delafossite AgRhO2 (R-3m, no. 166), positive charge carriers (holes) | HSE06 + SOC | Seebeck coefficient α for a doping density of 1e+18/cm³ at 300 K: 730 μV/K | Seebeck coefficient α for a doping density of 1e+19/cm³ at 300 K: 532 μV/K | Seebeck coefficient α for a doping density of 1e+20/cm³ at 300 K: 334 μV/K | Seebeck coefficient α for a doping density of 1e+21/cm³ at 300 K: 144 μV/K
BaP4Te2 (Pnma, no. 62), positive charge carriers (holes) | HSE06 + SOC | Seebeck coefficient α for a doping density of 1e+18/cm³ at 300 K: 583 μV/K | Seebeck coefficient α for a doping density of 1e+19/cm³ at 300 K: 386 μV/K | Seebeck coefficient α for a doping density of 1e+20/cm³ at 300 K: 193 μV/K | Seebeck coefficient α for a doping density of 1e+21/cm³ at 300 K: 36 μV/K